Computed values

crystal & theory & result \\
\hline
LaScO$_3$/SrZrO$_3$ heterostructure, coherently strained to (001)-oriented BiScO$_3$ & a dielectric-dependent hybrid + SOC & valence band offset (LaScO$_3$ relative to SrZrO$_3$) 0.574 eV; theoretical band gap of LaScO$_3$ 6.18 eV; theoretical band gap of SrZrO$_3$ 5.88 eV \\
SmRh (110)/Sr$_2$SnS$_4$ (010) interface & r2SCAN+rVV10 & shortest interatomic distance across the interface 2.29 Å; interface dipole potential step ΔV 1.21 eV \\